Calculated properties

When hexagonal H3 La1 O12 S3 in P6_3 is calculated with r2SCAN, the energy separation between the two lowest conduction bands is 0.00 eV, the hole mass is 7.4 mₑ, the DOS effective mass m*_DOS (holes) is 9.0 mₑ, the effective DOS N_v (T = 300 K) is 6.8e+20 cm⁻³ and the energy spacing of the two uppermost valence bands is 0.00 eV.

When rhombohedral O12 Te1 Tm6 in R-3 is calculated with r2SCAN, the energy separation between the two lowest conduction bands is 2.11 eV, the hole mass is 3.9 mₑ, the DOS effective mass m*_DOS (holes) is 12 mₑ and the effective DOS N_v (T = 300 K) is 1e+21 cm⁻³.